LiYb2Cl5 (C2/c) was studied in DFT (r2SCAN), where its rms displacement of Li along the a axis at 298 K equals 0.177 Å, its b-axis RMS displacement of Li at 298 K equals 0.160 Å, its root-mean-square displacement of lithium along the c axis at 298 K equals 0.177 Å, its rms displacement of Yb along the a axis at 298 K equals 0.135 Å, its b-axis RMS displacement of Yb at 298 K equals 0.124 Å and its root-mean-square displacement of ytterbium along the c axis at 298 K equals 0.106 Å. YWO4 (C2) was studied in r2SCAN+U, where its rms displacement of O along the a axis at 298 K equals 0.077 Å, its b-axis RMS displacement of O at 298 K equals 0.076 Å and its root-mean-square displacement of oxygen along the c axis at 298 K equals 0.078 Å. InTaO4 (Pnc2) was studied in DFT (r2SCAN), where its rms displacement of In along the a axis at 298 K equals 0.061 Å, its b-axis RMS displacement of In at 298 K equals 0.066 Å, its root-mean-square displacement of indium along the c axis at 298 K equals 0.065 Å, its rms displacement of Ta along the a axis at 298 K equals 0.055 Å, its b-axis RMS displacement of Ta at 298 K equals 0.056 Å and its root-mean-square displacement of tantalum along the c axis at 298 K equals 0.059 Å. Within r2SCAN+U, Mn2Al4Si5O18 (Cccm) is found to have an rms displacement of Si along the a axis at 298 K of 0.066 Å, a b-axis RMS displacement of Si at 298 K of 0.066 Å, a root-mean-square displacement of silicon along the c axis at 298 K of 0.070 Å, an rms displacement of O along the a axis at 298 K of 0.093 Å, a b-axis RMS displacement of O at 298 K of 0.092 Å and a root-mean-square displacement of oxygen along the c axis at 298 K of 0.101 Å. PtGeSe (Pca2_1) was studied in DFT (r2SCAN), where its rms displacement of Pt along the a axis at 298 K equals 0.058 Å, its b-axis RMS displacement of Pt at 298 K equals 0.058 Å, its root-mean-square displacement of platinum along the c axis at 298 K equals 0.058 Å, its rms displacement of Ge along the a axis at 298 K equals 0.065 Å, its b-axis RMS displacement of Ge at 298 K equals 0.066 Å and its root-mean-square displacement of germanium along the c axis at 298 K equals 0.066 Å. Fe2Co3 (I4/mmm) was studied in DFT (r2SCAN), where its root-mean-square displacement of iron along the c axis at 298 K equals 0.059 Å, its square root of the mean-square displacement (MSD) of Fe along an axis normal to c at 298 K equals 0.058 Å, its root-mean-square displacement of cobalt along the c axis at 298 K equals 0.058 Å and its square root of the mean-square displacement (MSD) of Co along an axis normal to c at 298 K equals 0.060 Å. Within r2SCAN+rVV10, BaLaAgS3 (Pnma) is found to have an rms displacement of La along the a axis at 298 K of 0.083 Å, a b-axis RMS displacement of La at 298 K of 0.078 Å, a root-mean-square displacement of lanthanum along the c axis at 298 K of 0.103 Å, an rms displacement of S along the a axis at 298 K of 0.103 Å, a b-axis RMS displacement of S at 298 K of 0.094 Å and a root-mean-square displacement of sulfur along the c axis at 298 K of 0.100 Å. Within DFT (r2SCAN), olivine-type LiInSiO4 is found to have an rms displacement of Li along the a axis at 298 K of 0.137 Å, a b-axis RMS displacement of Li at 298 K of 0.130 Å, a root-mean-square displacement of lithium along the c axis at 298 K of 0.128 Å, an rms displacement of In along the a axis at 298 K of 0.063 Å, a b-axis RMS displacement of In at 298 K of 0.063 Å and a root-mean-square displacement of indium along the c axis at 298 K of 0.067 Å. La2ZnFeO6 (R-3) was studied in r2SCAN+U, where its root-mean-square displacement of oxygen along the c axis at 298 K equals 0.123 Å and its square root of the mean-square displacement (MSD) of O along an axis normal to c at 298 K equals 0.106 Å. Dy(OH)2Cl (P2_1/m) was studied in r2SCAN+rVV10, where its rms displacement of Dy along the a axis at 298 K equals 0.079 Å, its b-axis RMS displacement of Dy at 298 K equals 0.066 Å, its root-mean-square displacement of dysprosium along the c axis at 298 K equals 0.090 Å, its rms displacement of O along the a axis at 298 K equals 0.088 Å, its b-axis RMS displacement of O at 298 K equals 0.089 Å and its root-mean-square displacement of oxygen along the c axis at 298 K equals 0.091 Å. Within DFT (r2SCAN), Sr2CuO3 (Immm) is found to have an rms displacement of O along the a axis at 298 K of 0.096 Å, a b-axis RMS displacement of O at 298 K of 0.078 Å and a root-mean-square displacement of oxygen along the c axis at 298 K of 0.075 Å. Mg3WN4 (Pmn21) was studied in DFT (r2SCAN), where its rms displacement of Mg along the a axis at 298 K equals 0.073 Å, its b-axis RMS displacement of Mg at 298 K equals 0.073 Å, its root-mean-square displacement of magnesium along the c axis at 298 K equals 0.083 Å, its rms displacement of W along the a axis at 298 K equals 0.054 Å, its b-axis RMS displacement of W at 298 K equals 0.054 Å and its root-mean-square displacement of tungsten along the c axis at 298 K equals 0.061 Å. Within DFT (r2SCAN), Na2Zn(PO4)(OH) (P2_1/c) is found to have an rms displacement of H along the a axis at 298 K of 0.170 Å, a b-axis RMS displacement of H at 298 K of 0.140 Å, a root-mean-square displacement of hydrogen along the c axis at 298 K of 0.149 Å, an rms displacement of P along the a axis at 298 K of 0.088 Å, a b-axis RMS displacement of P at 298 K of 0.086 Å and a root-mean-square displacement of phosphorus along the c axis at 298 K of 0.092 Å. Within DFT (r2SCAN), Sr6MgRu2O12 (C2/m) is found to have an rms displacement of Sr along the a axis at 298 K of 0.086 Å, a b-axis RMS displacement of Sr at 298 K of 0.087 Å, a root-mean-square displacement of strontium along the c axis at 298 K of 0.071 Å, an rms displacement of Mg along the a axis at 298 K of 0.063 Å, a b-axis RMS displacement of Mg at 298 K of 0.063 Å and a root-mean-square displacement of magnesium along the c axis at 298 K of 0.075 Å. Within DFT (r2SCAN), CoPS (Pbca) is found to have an rms displacement of S along the a axis at 298 K of 0.055 Å, a b-axis RMS displacement of S at 298 K of 0.057 Å and a root-mean-square displacement of sulfur along the c axis at 298 K of 0.059 Å. Within r2SCAN+U, Sr3NiIrO6 (R-3c) is found to have a root-mean-square displacement of oxygen along the c axis at 298 K of 0.090 Å and a square root of the mean-square displacement (MSD) of O along an axis normal to c at 298 K of 0.086 Å.